DFT results

r2SCAN+rVV10 predicts that Ca$_{5}$Si$_{2}$Bi$_{2}$ (Cmce) has a mean Bader basin volume (Ca) of 15.6 Å³, a mean Bader basin volume (Si) of 39.0 Å³ and a mean Bader basin volume (Bi) of 51.8 Å³.